{"compound": "BiAlPd2Zr2", "space_group": "No. 122", "method": "r2SCAN + spin-orbit coupling", "valence spin splitting [meV]": 0.00, "valence spin splitting coefficient α [eV Å]": 0.06, "conduction spin splitting [meV]": 15, "conduction spin splitting coefficient α [eV Å]": 0.35}
{"compound": "Rb6IBr2Cl3", "space_group": "No. 12", "method": "r2SCAN + spin-orbit coupling", "valence spin splitting [meV]": 0.00, "valence spin splitting coefficient α [eV Å]": 0.00, "conduction spin splitting [meV]": 0.00, "conduction spin splitting coefficient α [eV Å]": 0.00}
{"compound": "KGe2N3", "space_group": "Cmc21", "method": "r2SCAN + spin-orbit coupling", "valence spin splitting [meV]": 0.00, "conduction spin splitting [meV]": 0.00}
{"compound": "CuLa2SbS5", "space_group": "No. 46", "method": "r2SCAN + spin-orbit coupling", "valence spin splitting [meV]": 0.00, "valence spin splitting coefficient α [eV Å]": 0.09, "conduction spin splitting [meV]": 36}
{"compound": "RhCoZr2Sb2", "space_group": "No. 6", "method": "r2SCAN + spin-orbit coupling", "valence spin splitting [meV]": 0.00, "conduction spin splitting [meV]": 0.00, "conduction spin splitting coefficient α [eV Å]": 0.06}
{"compound": "ThRb2Cl4F2", "space_group": "No. 12", "method": "r2SCAN + spin-orbit coupling", "valence spin splitting [meV]": 0.00, "valence spin splitting coefficient α [eV Å]": 0.00, "conduction spin splitting [meV]": 0.00, "conduction spin splitting coefficient α [eV Å]": 0.00}
{"compound": "C18H20N4", "space_group": "No. 2", "method": "r2SCAN + spin-orbit coupling", "valence spin splitting [meV]": 0.00, "valence spin splitting coefficient α [eV Å]": 0.00, "conduction spin splitting [meV]": 0.00, "conduction spin splitting coefficient α [eV Å]": 0.00}
{"compound": "AgSr2LiO4", "space_group": "No. 123", "method": "r2SCAN + spin-orbit coupling", "valence spin splitting [meV]": 0.00, "valence spin splitting coefficient α [eV Å]": 0.00, "conduction spin splitting [meV]": 0.00, "conduction spin splitting coefficient α [eV Å]": 0.00}
{"compound": "AuNa5As2", "space_group": "No. 166", "method": "r2SCAN + spin-orbit coupling", "valence spin splitting [meV]": 0.00, "valence spin splitting coefficient α [eV Å]": 0.00, "conduction spin splitting [meV]": 0.00, "conduction spin splitting coefficient α [eV Å]": 0.00}
{"compound": "C14H12O8Zn2", "space_group": "I41/a", "method": "r2SCAN + spin-orbit coupling", "valence spin splitting [meV]": 0.00, "valence spin splitting coefficient α [eV Å]": 0.00, "conduction spin splitting [meV]": 0.00, "conduction spin splitting coefficient α [eV Å]": 0.00}
{"compound": "AgBi3O6", "space_group": "P2/m", "method": "r2SCAN + spin-orbit coupling", "valence spin splitting [meV]": 0.00, "valence spin splitting coefficient α [eV Å]": 0.00, "conduction spin splitting [meV]": 0.00, "conduction spin splitting coefficient α [eV Å]": 0.00}
{"compound": "Bi2Rb2CsCl9", "space_group": "No. 164", "method": "r2SCAN + spin-orbit coupling", "valence spin splitting [meV]": 0.00, "valence spin splitting coefficient α [eV Å]": 0.00, "conduction spin splitting [meV]": 0.00, "conduction spin splitting coefficient α [eV Å]": 0.00}
{"compound": "ThCdRb2S4", "space_group": "No. 10", "method": "r2SCAN + spin-orbit coupling", "valence spin splitting [meV]": 0.00, "valence spin splitting coefficient α [eV Å]": 0.00, "conduction spin splitting [meV]": 0.00, "conduction spin splitting coefficient α [eV Å]": 0.00}
{"compound": "Cu2S", "space_group": "Pnma", "method": "r2SCAN + spin-orbit coupling", "valence spin splitting [meV]": 0.00, "valence spin splitting coefficient α [eV Å]": 0.00, "conduction spin splitting [meV]": 0.00, "conduction spin splitting coefficient α [eV Å]": 0.00}
{"compound": "Si3As4", "space_group": "No. 215", "method": "r2SCAN + spin-orbit coupling", "valence spin splitting [meV]": 5, "conduction spin splitting [meV]": 0.00}
{"compound": "AgYPbS3", "space_group": "No. 12", "method": "r2SCAN + spin-orbit coupling", "valence spin splitting [meV]": 0.00, "valence spin splitting coefficient α [eV Å]": 0.00, "conduction spin splitting [meV]": 0.00, "conduction spin splitting coefficient α [eV Å]": 0.00}